iron monotelluride (P6₃/mmc) was studied in DFT-r2SCAN, where its formation energy equals 0.1 eV per atom.
Within DFT-r2SCAN, In₃AlS₆ (R3) is found to have a hole mass (harmonic mean over directions) of 0.712 m_e.
Rb₂YAcSe₄ (P2/m) was studied in r2SCAN+rVV10, where its hole mass (at 5° from a) equals 0.57 m_e, its hole mass (along b) equals 0.92 m_e and its hole mass (at 5° from the normal to the ab plane) equals 3.2 m_e.
Within DFT-r2SCAN, In₂GeSTe₂ (Fmm2) is found to have a density of states within about 0.4 eV of the Fermi level of 0.385 states/eV per atom.